First-principles data

## Rb2Na4ZnSn2 (C2/m)
DFT (r2SCAN) results
DOS(EF) (with SOC): 0.08 per eV per atom

## CsHg2(NO3)2 (P-1)
DFT (r2SCAN) results
DOS(EF) (with SOC): 0.04 per eV per atom

## Co2Ni4Pt3 (C2/m)
DFT (r2SCAN) results
DOS(EF) (with SOC): 0.81 per eV per atom
spin-orbit-corrected cohesive energy E_coh: 4.87 eV/atom

## Ba4Ag5Au2 (P2/m)
DFT (r2SCAN) results
DOS(EF) (with SOC): 0.25 per eV per atom

## Li2RhOsO6 (R3)
DFT (r2SCAN) results
DOS(EF) (with SOC): 0.36 per eV per atom
spin-orbit-corrected cohesive energy E_coh: 4.74 eV/atom

## Ca2Pd2Sb (C2/c)
DFT (r2SCAN) results
DOS(EF) (with SOC): 0.37 per eV per atom

## Ca2YPt9 (R-3m)
DFT (r2SCAN) results
DOS(EF) (with SOC): 0.57 per eV per atom
spin-orbit-corrected cohesive energy E_coh: 5.40 eV/atom

## Sr2Ag3In4Sn (P-4m2)
DFT (r2SCAN) results
DOS(EF) (with SOC): 0.38 per eV per atom

## CaNiSn4 (Cmcm)
DFT (r2SCAN) results
DOS(EF) (with SOC): 0.41 per eV per atom

## Ca2RhPt3 (R-3m)
DFT (r2SCAN) results
DOS(EF) (with SOC): 0.37 per eV per atom
spin-orbit-corrected cohesive energy E_coh: 5.05 eV/atom

## Ir6CuGa5 (Cmmm)
DFT (r2SCAN) results
DOS(EF) (with SOC): 0.21 per eV per atom

## Hf6Fe5Zn (Immm)
DFT (r2SCAN) results
DOS(EF) (with SOC): 0.49 per eV per atom
spin-orbit-corrected cohesive energy E_coh: 5.19 eV/atom

## Fe2Sb3Se (Pm)
DFT (r2SCAN) results
DOS(EF) (with SOC): 0.37 per eV per atom

## Y2Pt3AuGa4 (P-4m2)
DFT (r2SCAN) results
DOS(EF) (with SOC): 0.50 per eV per atom

## Zr4IrGa (P4/mcc)
DFT (r2SCAN) results
DOS(EF) (with SOC): 1.16 per eV per atom

## Ca3MgAu4 (P4/mmm)
DFT (r2SCAN) results
DOS(EF) (with SOC): 0.49 per eV per atom

## YHfRhIr (F-43m)
DFT (r2SCAN) results
DOS(EF) (with SOC): 0.61 per eV per atom
spin-orbit-corrected cohesive energy E_coh: 6.31 eV/atom

## BaAuSb3 (P2_1/m)
r²SCAN+rVV10 results
DOS(EF) (with SOC): 0.36 per eV per atom

## RbMo3Te3 (P63/m)
r²SCAN+rVV10 results
DOS(EF) (with SOC): 0.12 per eV per atom

## SrPt4Sn (F-43m)
DFT (r2SCAN) results
DOS(EF) (with SOC): 0.55 per eV per atom

## LaIr2As2 (P4/nmm)
DFT (r2SCAN) results
DOS(EF) (with SOC): 0.53 per eV per atom

## Na2Hf2ZrS6 (C2/m)
DFT (r2SCAN) results
DOS(EF) (with SOC): 0.34 per eV per atom
spin-orbit-corrected cohesive energy E_coh: 5.16 eV/atom

## LaPt2Zn3 (P6/mmm)
DFT (r2SCAN) results
DOS(EF) (with SOC): 0.44 per eV per atom
spin-orbit-corrected cohesive energy E_coh: 3.85 eV/atom

## HfZrS (C2/m)
DFT (r2SCAN) results
DOS(EF) (with SOC): 0.28 per eV per atom
spin-orbit-corrected cohesive energy E_coh: 6.04 eV/atom

## TaVIr2 (P4/mmm)
DFT (r2SCAN) results
DOS(EF) (with SOC): 0.49 per eV per atom
spin-orbit-corrected cohesive energy E_coh: 6.85 eV/atom

## YbIrSi (Pnma)
DFT (r2SCAN) results
DOS(EF) (with SOC): 2.13 per eV per atom